1. Ag2CuAl5 in Cmmm: PET-MAD-S 1.6 (machine-learned potential) cell volume V 248.5 Å³, number of atoms in the cell 16
2. K₂Li₂SnTe₄ in C222: PBEsol cell volume V (18 atoms) 602.7 Å³
3. zinc-blende cadmium sulfide: PBE+D3(BJ) unit cell volume (8 atoms) 202.3 Å³
4. vacancy-ordered double perovskite rubidium hexachlorotellurate: SevenNet-l3i5 (machine-learned potential) cell volume V (36 atoms) 1177 Å³
5. rock-salt InN in Fm-3m: WC unit cell volume (Z = 4) 100.7 Å³
6. La₂HfO₄ in Fd-3m: r2SCAN conventional cell volume (Z = 8) 953.7 Å³
7. NaEu(SO₄)₂ in P2₁/m: r2SCAN unit-cell volume (24 atoms) 313.4 Å³
8. ZrMoS₃Te in P3m1: PBE+D3(BJ) conventional cell volume (6 atoms) 122.0 Å³
9. monoclinic GaAlO3 in C2/m: MACE-MPA-0 (machine-learned potential) cell volume V 203.1 Å³, number of formula units Z 4
10. nickel subsulfide in R32: PET-OMAD-S (machine-learned potential) unit cell volume (hexagonal axes) 192.4 Å³, number of atoms in the cell 15
11. SrAu₂SnSe₄ in I222: PET-MAD-S 1.6 (machine-learned potential) cell volume V (Z = 2) 446.2 Å³
12. CrGa2S4 in P-3m1: r2SCAN+rVV10 cell volume V (7 atoms) 141.4 Å³, volume per atom 20.21 Å³
13. Mg₃Rh₂PtIn₃ in P-62m: mBEEF unit cell volume 156.3 Å³, number of formula units Z 1, volume per atom 17.36 Å³
14. Cu₂TeS in Cmc2₁: PBEsol cell volume 315.0 Å³, number of formula units Z 4
15. Al3PAsSb in P3m1: r2SCAN volume of the conventional unit cell (12 atoms) 289.5 Å³
16. Y₂Pt₄PbGa in P-3m1: PBEsol unit cell volume 155.8 Å³, number of formula units Z 1
17. Nb₂Pt₂S₆TeSe in Cm: GFN1-xTB (tight binding) (remark: doubtful: it relaxed to a cell whose proportions differ from the given one's by over 8%) cell volume V 402.5 Å³, number of formula units Z 2
18. YRhIr in Imma: r2SCAN cell volume (Z = 4) 212.4 Å³, volume per atom 17.70 Å³
19. Ba₂SrIn₂O₆ in I4/mmm: HSE06 unit cell volume (22 atoms) 363.7 Å³
20. La₂CuSn₄ in Pm: MACE-MPA-0 (machine-learned potential) unit cell volume (Z = 1) 189.0 Å³
21. Mg₄Cd₃O₇ in C2/m: SevenNet-l3i5 (machine-learned potential) cell volume (28 atoms) 321.8 Å³, volume per atom 11.49 Å³
22. MoSi2-type FeAl₂ in I4/mmm: PBEsol cell volume V (Z = 2) 74.86 Å³, volume per atom 12.48 Å³
23. La₂IrNi in R3m: vdW-DF2 conventional cell volume (hexagonal axes) 360.6 Å³, number of formula units Z 3
24. Ta₄CoBe in P4/mcc: r2SCAN cell volume V (Z = 2) 181.1 Å³